- cubic Cs6SbOBr (F-43m, #216): r2SCAN+rVV10 crystal density 4.53 g/cm³, signed distance to the hull of all other phases (positive above) 20 meV atom⁻¹, cohesion energy 2.42 eV atom⁻¹
- Na2CdS2 (I41/acd): r²SCAN crystal density 3.23 g/cm³, signed distance to the hull of all other phases (positive above) 309 meV atom⁻¹, cohesion energy 2.63 eV atom⁻¹
- Mg2Mn3Ge3 (P63/mcm): r²SCAN crystal density 5.03 g/cm³, signed distance to the hull of all other phases (positive above) 165 meV atom⁻¹, cohesion energy 3.19 eV atom⁻¹, total DOS at the Fermi energy 0.29 per eV per atom
- orthorhombic SrTaS3 (Pma2, #28): r2SCAN+rVV10 crystal density 5.39 g/cm³, signed distance to the hull of all other phases (positive above) 90 meV atom⁻¹, cohesion energy 5.54 eV atom⁻¹, total DOS at the Fermi energy 0.60 per eV per atom
- orthorhombic ordered Ga0.5In0.5Sb (Ima2, #46): GGA-PBEsol crystal density 5.629 g/cm³, ⟨dNN⟩ 2.697 Å, cell parameter a 8.940 Å, unit-cell parameter b 8.949 Å, c-axis lattice parameter 12.63 Å
- LiFeF4 (P21/c): r2SCAN+U crystal density 3.53 g/cm³, signed distance to the hull of all other phases (positive above) 1 meV atom⁻¹
- rhombohedral KCaCeSbO6 (R3, #146): r2SCAN+rVV10 crystal density 5.13 g/cm³, signed distance to the hull of all other phases (positive above) 50 meV atom⁻¹, cohesion energy 5.41 eV atom⁻¹
- orthorhombic Cs2ZnTe2 (Ibam, #72): r2SCAN+rVV10 crystal density 4.65 g/cm³, signed distance to the hull of all other phases (positive above) -49 meV atom⁻¹, cohesion energy 2.73 eV atom⁻¹
- orthorhombic Sr2Rh2Sn (Immm, #71): GGA-PBEsol crystal density 6.98 g/cm³, total DOS at the Fermi energy 0.79 per eV per atom
- Y2CF2 (P-3m1): r²SCAN crystal density 5.15 g/cm³, signed distance to the hull of all other phases (positive above) -105 meV atom⁻¹, cohesion energy 6.23 eV atom⁻¹
- chalcopyrite silver gallium telluride: GGA-PBE crystal density 5.68 g/cm³, signed distance to the hull of all other phases (positive above) -50 meV atom⁻¹, cohesion energy 2.78 eV atom⁻¹; vs experimental value: density = 6.08 g/cm³ (chalcopyrite, 298 K), cohesive energy = 2.81 eV per atom (heat of atomization)
- cubic NbMnRh6 (Fm-3m, #225): GGA-PBE crystal density 11.12 g/cm³, signed distance to the hull of all other phases (positive above) 36 meV atom⁻¹, cohesion energy 5.95 eV atom⁻¹, total DOS at the Fermi energy 1.07 per eV per atom
- orthorhombic Y2RuGa3 (Cmcm, #63): r²SCAN crystal density 7.27 g/cm³, signed distance to the hull of all other phases (positive above) 77 meV atom⁻¹, cohesion energy 4.48 eV atom⁻¹, total DOS at the Fermi energy 0.59 per eV per atom
- Rh2CoGa (Fm-3m): r²SCAN crystal density 10.60 g/cm³, signed distance to the hull of all other phases (positive above) 17 meV atom⁻¹, cohesion energy 4.98 eV atom⁻¹
- trigonal SrMnZnAs2 (P-3m1, #164): r2SCAN+rVV10 crystal density 5.29 g/cm³, signed distance to the hull of all other phases (positive above) 2 meV atom⁻¹, cohesion energy 3.51 eV atom⁻¹
- monoclinic Rb3Li2Zn2Te7 (C2/m, #12): r2SCAN+rVV10 crystal density 4.82 g/cm³, cohesion energy 2.73 eV atom⁻¹, total DOS at the Fermi energy 0.292 per eV per atom
- tetragonal Ba2ZrN2Cl2 (I4/mmm, #139): r2SCAN+rVV10 crystal density 5.10 g/cm³, signed distance to the hull of all other phases (positive above) 149 meV atom⁻¹, cohesion energy 5.30 eV atom⁻¹
- trigonal ScMg5Pt6Sn3 (P3m1, #156): GGA-PBE crystal density 9.54 g/cm³, cohesion energy 4.40 eV atom⁻¹, total DOS at the Fermi energy 0.40 per eV per atom
- tetragonal ErMoO4 (P4/nmm, #129): r²SCAN crystal density 6.96 g/cm³, signed distance to the hull of all other phases (positive above) 168 meV atom⁻¹
- monoclinic Li4Co3O2(PO4)2 (C2, #5): r2SCAN+U crystal density 3.40 g/cm³, signed distance to the hull of all other phases (positive above) 105 meV atom⁻¹
- orthorhombic BaRu2Ga2 (Fddd, #70): GGA-PBEsol crystal density 7.73 g/cm³, total DOS at the Fermi energy 0.86 per eV per atom
- orthorhombic potassium difluoroiodate (KIO2F2) (Pca21, #29): r2SCAN+rVV10 crystal density 3.91 g/cm³, signed distance to the hull of all other phases (positive above) 11 meV atom⁻¹, cohesion energy 3.23 eV atom⁻¹
- monoclinic Nd2Ti3O9 (C2/c, #15): r²SCAN crystal density 5.55 g/cm³
- tetragonal Zr2RuIrSn2 (P-4m2, #115): r²SCAN crystal density 9.22 g/cm³, signed distance to the hull of all other phases (positive above) 140 meV atom⁻¹, cohesion energy 5.81 eV atom⁻¹, total DOS at the Fermi energy 1.51 per eV per atom
- monoclinic Gd2Ir11B7 (Pm, #6): r²SCAN crystal density 16.23 g/cm³, cohesion energy 6.95 eV atom⁻¹, total DOS at the Fermi energy 0.27 per eV per atom
- FeNiSi2 (R3): r²SCAN crystal density 6.57 g/cm³, signed distance to the hull of all other phases (positive above) -12 meV atom⁻¹, cohesion energy 5.05 eV atom⁻¹, total DOS at the Fermi energy 0.16 per eV per atom
- Pa2Ru3Si (R-3m): GGA-PBEsol crystal density 13.16 g/cm³, total DOS at the Fermi energy 1.05 per eV per atom
- B2 thallous bromide: vdW-DF-cx crystal density 7.77 g/cm³; vs experimental value: density = 7.557 g/cm³ (cubic, 290.3 K)
- monoclinic Tl2PbCl6 (P21/c, #14): r2SCAN+rVV10 crystal density 5.51 g/cm³, signed distance to the hull of all other phases (positive above) 79 meV atom⁻¹, cohesion energy 2.85 eV atom⁻¹
- monoclinic NiFe(PO4)F (C2/c, #15): PBE+U crystal density 3.98 g/cm³
- Na2Cu2ZrS4 (C2/m): r²SCAN crystal density 3.91 g/cm³, signed distance to the hull of all other phases (positive above) 1 meV atom⁻¹, cohesion energy 4.27 eV atom⁻¹
- tetragonal PtHg2 (P4/mmm, #123): r²SCAN crystal density 14.78 g/cm³, signed distance to the hull of all other phases (positive above) 19 meV atom⁻¹, cohesion energy 2.31 eV atom⁻¹, total DOS at the Fermi energy 0.30 per eV per atom; vs experimental value: density = 15.6 g/cm³ (PtHg2 type, tetragonal, calculated from lattice parameters)